Simulation summary

At the r²SCAN level, Ta2CN (space group P3m1) shows a conventional cell volume of 54.10 Å³ and a number of formula units Z of 1.
According to GGA-PBEsol, In3AlNAs3 (space group P3m1) has a conventional cell volume (Z = 1) of 186.9 Å³.
According to r²SCAN, rhombohedral InScS3 (space group #161) has a conventional cell volume (hexagonal axes, Z = 6) of 653.9 Å³.
According to r²SCAN, Mn6NiBi2 (space group P-62m) has a conventional cell volume of 168.3 Å³, a number of formula units Z of 1 and a volume per atom of 18.70 Å³.